Computed values

Q: What does SCAN+rVV10 give for Sr2PtAuN (space group P4/mmm)?
A: The density of states within about 0.2 eV of the Fermi level is 0.358 states/eV per atom.

Task: estimate the MS1 result for the As₃Pd₂Sr₃(010) surface (space group Cmcm, no. 63) (11.2 Å film).
Answer: density of states within about 0.2 eV of the Fermi level 0.490 states/eV per atom

Q: What does LDA (VWN) give for GeNi₂Si₃W₂ (space group P4mm, no. 99)?
A: The density of states within about 0.2 eV of the Fermi level is 0.750 states/eV per atom.

Task: estimate the r²SCAN+SOC result for Ag₄La₅Sn (space group P4/mmm, no. 123).
Answer: density of states within about 0.2 eV of the Fermi level 0.896 states/eV per atom

Q: What does PBEsol give for MgPtTe (space group F4̄3m, no. 216)?
A: The density of states within about 0.2 eV of the Fermi level is 0.168 states/eV per atom, the mean Fermi velocity is 6.435 10⁵ m/s, the shear modulus (Hill average) is 30.45 GPa, the Young's modulus (Hill average) is 82.86 GPa, the elastic constant C11 is 136.1 GPa and the elastic constant C12 is 80.35 GPa.

Task: estimate the r2SCAN result for BaZn (space group Pm3̄m, no. 221).
Answer: density of states within about 0.2 eV of the Fermi level 0.758 states/eV per atom and mean Fermi velocity 6.250 10⁵ m/s

Q: What does PBEsol give for the Ga₂NiV(110) surface (space group P4/mmm, no. 123) (3.8 Å film)?
A: The density of states within about 0.2 eV of the Fermi level is 0.792 states/eV per atom.

Task: estimate the TM result for Al₂As₃In₃N₂ (space group R3m, no. 160).
Answer: density of states within about 0.2 eV of the Fermi level 0.071 states/eV per atom